Al2CuTi (space group R3m, #160) was studied in EAM (force field), where its lowest zone-center optical phonon frequency (negative if imaginary) equals 85.77 1/cm.